1. Bi₂SeS₂ (No. 166): derived from AMSET without the carriers' screening of phonons (r2SCAN's bands fitted to HSE06's, with spin-orbit coupling), and from the phonons' Boltzmann equation (r2SCAN+rVV10) peak n-type ZT at 600 K with the lattice thermal conductivity scaled from 300 K 0.196
2. SrLa2Te4 (I-42d): derived from AMSET without the carriers' screening of phonons (r2SCAN's bands fitted to HSE06's, with spin-orbit coupling), and from the phonons' Boltzmann equation (r2SCAN+rVV10) peak n-type ZT at 600 K with the lattice thermal conductivity scaled from 300 K 0.482
3. lithium metathiogermanate (No. 36): derived from AMSET without the carriers' screening of phonons (r2SCAN's bands fitted to HSE06's, with spin-orbit coupling), and from the phonons' Boltzmann equation (r2SCAN) peak n-type ZT at 600 K with the lattice thermal conductivity scaled from 300 K 0.097